| formula | symmetry | functional | result |
|---|---|---|---|
| C$_{12}$H$_{30}$I$_{4}$N$_{2}$ | C2/m, #12 | r2SCAN+rVV10 | unit-cell volume 1068 Å³; number of atoms in the cell 96; volume per atom 11.13 Å³ |
| AgCa$_{2}$LaS$_{4}$ | Cmmm, #65 | r²SCAN | unit cell volume (16 atoms) 378.2 Å³ |
| Ni$_{2}$B | I4/mcm, #140 | r²SCAN | unit-cell volume (12 atoms) 102.4 Å³ |
| LuFe$_{2}$O$_{4}$ | R-3m, #166 | r2SCAN+D4 | unit cell volume (hexagonal axes, 21 atoms) 250.9 Å³ |
| Rb$_{2}$LiAlF$_{6}$ | P-3m1, #164 | GGA-PBEsol | unit-cell volume (Z = 1) 147.3 Å³ |
| Hf$_{3}$TaSb$_{4}$ | R3, #146 | mBEEF | cell volume (hexagonal axes, 24 atoms) 496.1 Å³; volume per atom 20.67 Å³ |
| Ga2AsS2 | P-3m1 | r2SCAN+rVV10 | unit-cell volume (Z = 2) 225.2 Å³ |
| Mn$_{3}$F$_{8}$ | P-1, #2 | r²SCAN | cell volume (Z = 1) 146.5 Å³; volume per atom 13.32 Å³ |
| Ba6PdP2N | P21/c | r2SCAN+rVV10 | unit cell volume 667.2 Å³; number of formula units Z 2 |
| Cu$_{15}$Sb$_{4}$BS$_{20}$ | I-4, #82 | r²SCAN | unit cell volume (80 atoms) 1483 Å³ |
| ZrTi$_{2}$SeS$_{5}$ | Cm, #8 | r2SCAN+rVV10 | unit cell volume 378.9 Å³; number of atoms in the cell 18; volume per atom 21.05 Å³ |
| Pb$_{2}$Ni$_{2}$Te$_{5}$ | P-3m1, #164 | rVV10 | unit-cell volume 246.0 Å³; number of atoms in the cell 9; volume per atom 27.34 Å³ |
| Al$_{2}$SnS$_{4}$ | I422, #97 | r²SCAN | cell volume V 317.0 Å³; number of atoms in the cell 14 |
| SiGeO4 | I-4m2 | rSCAN | cell volume 113.9 Å³; number of atoms in the cell 12; volume per atom 9.496 Å³ |
| ZrTiSe4 | Cmmm | GGA-PBE | volume of the conventional unit cell 300.1 Å³; number of formula units Z 2 |
| SrTiO$_{3}$ | P4mm, #99 | GGA-PBEsol | unit cell volume 59.40 Å³; number of formula units Z 1 |
| LaGaSe$_{2}$ | Pmn2$_{1}$, #31 | GGA-PBEsol | unit-cell volume (Z = 2) 191.4 Å³ |
| PbSi$_{3}$CGe$_{3}$ | R3m, #160 | r²SCAN | volume of the unit cell (hexagonal axes) 494.9 Å³; number of atoms in the cell 24 |
| OsIrGe | P4/nmm | GGA-PBE | unit cell volume 93.95 Å³; number of atoms in the cell 6; volume per atom 15.66 Å³ |
| tetragonal ZrO$_{2}$ | - | GGA-PBEsol | conventional cell volume 66.59 Å³; number of atoms in the cell 6; volume per atom 11.10 Å³ |
| MgZn2Te3 | P3m1 | PET-OMat-S (machine-learned potential) | cell volume (6 atoms) 187.1 Å³; volume per atom 31.19 Å³ |
| Ga$_{4}$AsTe$_{3}$ | Cmmm, #65 | GGA-PBEsol | volume of the conventional unit cell 365.4 Å³; number of atoms in the cell 16 |
| La$_{3}$RuIn | P6$_{3}$/mmc, #194 | r²SCAN | conventional cell volume 301.2 Å³; number of formula units Z 2 |
| CrNb$_{4}$V$_{2}$SiO$_{20}$ | P-4, #81 | r²SCAN | cell volume (28 atoms) 361.2 Å³; volume per atom 12.90 Å³ |